We ran GFN1-xTB (tight binding) on orthorhombic Sn₃SiGe₂ in Imm2 and found that its unit-cell volume is 337.6 Å³, its number of formula units Z is 2 and its volume per atom is 28.14 Å³.
When cubic Ti₂MoAu in Fm-3m is calculated with DFT-PBEsol, the cell volume V (16 atoms) is 250.2 Å³ and the volume per atom is 15.63 Å³.
When rhombohedral RuZrTaN₂ in R3m is calculated with DFT (r2SCAN), the volume of the conventional unit cell (hexagonal axes, Z = 3) is 185.4 Å³.
When tetragonal AgIn₃As₂Te₂ in P-4m2 is calculated with r2SCAN+rVV10, the volume of the conventional unit cell (8 atoms) is 245.9 Å³.
When orthorhombic TlF (thallium fluoride) in Pbcm is calculated with rev-vdW-DF2, the volume of the unit cell (8 atoms) is 173.8 Å³.
When hexagonal NbBC in P-6m2 is calculated with DFT (r2SCAN), the unit cell volume (Z = 4) is 111.1 Å³ and the volume per atom is 9.260 Å³.
We ran CHGNet 0.3.0 (machine-learned potential) on hcp Au in P63/mmc and found that its volume of the conventional unit cell (2 atoms) is 36.28 Å³.
We ran PET-OMAD-S (machine-learned potential) on TaTiNb5V5 in P2/m and found that its unit cell volume (Z = 1) is 187.3 Å³.
We ran DFT (r2SCAN) on Ba2MnPb2 in Ibam and found that its unit cell volume (Z = 4) is 774.2 Å³ and its volume per atom is 38.71 Å³.
When monoclinic Ag₂HgSnS₃Te in Cm is calculated with DFT-PBEsol, the unit cell volume is 412.8 Å³ and the number of atoms in the cell is 16.
When tetragonal AgCo₂GaTe₄ in I-42m is calculated with DFT (r2SCAN) (remark: not the ground state; doubtful), the conventional cell volume is 417.0 Å³ and the number of formula units Z is 2.
We ran DFT-PBEsol on monoclinic Rb₂LaBiTe₄ in P2/m and found that its volume of the unit cell (Z = 1) is 310.0 Å³.